Calculated properties

Ag6InGa12 [No. 166] was studied in DFT-r2SCAN, where its imaginary part of the interband dielectric function at 3 eV equals 8.1 and its imaginary part of the interband dielectric function at 5 eV equals 2.8.
Ti4CP2N [No. 164] was studied in DFT-r2SCAN, where its imaginary part of the interband dielectric function at 3 eV equals 14 and its imaginary part of the interband dielectric function at 5 eV equals 9.9.
Ag2Te3 [No. 71] was studied in r2SCAN+rVV10, where its imaginary part of the interband dielectric function at 3 eV equals 2.5 and its imaginary part of the interband dielectric function at 5 eV equals 5.4.
Within DFT-r2SCAN, Tb3Pt2Ga9 [Immm] is found to have an imaginary part of the interband dielectric function at 0.5 eV of 34, an imaginary part of the interband dielectric function at 0.75 eV of 29, an imaginary part of the interband dielectric function at 1 eV of 33, an imaginary part of the interband dielectric function at 1.25 eV of 31, an imaginary part of the interband dielectric function at 1.5 eV of 29 and an imaginary part of the interband dielectric function at 2 eV of 24.
Within DFT-r2SCAN, Ca2Ni5C3 [No. 127] is found to have an imaginary part of the interband dielectric function at 3 eV of 7.8 and an imaginary part of the interband dielectric function at 5 eV of 3.6.
Zr6NiSn2H10 [P-62c] was studied in DFT-r2SCAN, where its imaginary part of the interband dielectric function at 3 eV equals 14 and its imaginary part of the interband dielectric function at 5 eV equals 8.2.
Cu5Zn6 [No. 71] was studied in DFT-r2SCAN, where its imaginary part of the interband dielectric function at 3 eV equals 10 and its imaginary part of the interband dielectric function at 5 eV equals 5.2.
Sc3Ag [No. 74] was studied in DFT-r2SCAN, where its imaginary part of the interband dielectric function at 0.5 eV equals 40, its imaginary part of the interband dielectric function at 0.75 eV equals 44, its imaginary part of the interband dielectric function at 1 eV equals 32, its imaginary part of the interband dielectric function at 1.25 eV equals 28, its imaginary part of the interband dielectric function at 1.5 eV equals 26 and its imaginary part of the interband dielectric function at 2 eV equals 16.
Within DFT-r2SCAN, Sc2Ga [P63/mmc] is found to have an imaginary part of the interband dielectric function at 3 eV of 12 and an imaginary part of the interband dielectric function at 5 eV of 6.3.
Cu2ZnGa [No. 225] was studied in DFT-r2SCAN, where its imaginary part of the interband dielectric function at 0.5 eV equals 10, its imaginary part of the interband dielectric function at 0.75 eV equals 7.2, its imaginary part of the interband dielectric function at 1 eV equals 1.5, its imaginary part of the interband dielectric function at 1.25 eV equals 0.95, its imaginary part of the interband dielectric function at 1.5 eV equals 3.1 and its imaginary part of the interband dielectric function at 2 eV equals 28.
Within DFT-r2SCAN, Ni3Cu2Zn4 [No. 12] is found to have an imaginary part of the interband dielectric function at 0.5 eV of 63, an imaginary part of the interband dielectric function at 0.75 eV of 51, an imaginary part of the interband dielectric function at 1 eV of 28, an imaginary part of the interband dielectric function at 1.25 eV of 19, an imaginary part of the interband dielectric function at 1.5 eV of 16 and an imaginary part of the interband dielectric function at 2 eV of 12.
La3RhPd2In2Sn [No. 38] was studied in DFT-r2SCAN, where its imaginary part of the interband dielectric function at 3 eV equals 12 and its imaginary part of the interband dielectric function at 5 eV equals 7.7.
Within DFT-r2SCAN, Ba2CuZn6Ga [No. 166] is found to have an imaginary part of the interband dielectric function at 0.5 eV of 84, an imaginary part of the interband dielectric function at 0.75 eV of 64, an imaginary part of the interband dielectric function at 1 eV of 39, an imaginary part of the interband dielectric function at 1.25 eV of 29, an imaginary part of the interband dielectric function at 1.5 eV of 29 and an imaginary part of the interband dielectric function at 2 eV of 19.
Au6Zn2Ge [C2/m] was studied in DFT-r2SCAN, where its imaginary part of the interband dielectric function at 0.5 eV equals 111, its imaginary part of the interband dielectric function at 0.75 eV equals 81, its imaginary part of the interband dielectric function at 1 eV equals 63, its imaginary part of the interband dielectric function at 1.25 eV equals 39, its imaginary part of the interband dielectric function at 1.5 eV equals 25 and its imaginary part of the interband dielectric function at 2 eV equals 14.
Within DFT-r2SCAN, Ti3RhAl2C [No. 227] is found to have an imaginary part of the interband dielectric function at 0.5 eV of 112, an imaginary part of the interband dielectric function at 0.75 eV of 53, an imaginary part of the interband dielectric function at 1 eV of 35, an imaginary part of the interband dielectric function at 1.25 eV of 27, an imaginary part of the interband dielectric function at 1.5 eV of 20 and an imaginary part of the interband dielectric function at 2 eV of 16.
Within DFT-r2SCAN, Ba2NiAu6Ge [No. 166] is found to have an imaginary part of the interband dielectric function at 3 eV of 10 and an imaginary part of the interband dielectric function at 5 eV of 5.8.